DFT results

[r2SCAN meta-GGA] Co2InPr(100) surface in Pmma, terminated by a half layer of Co over PrCoIn: outward shift δz of outer Co atoms with respect to mid-slab = -0.42 Å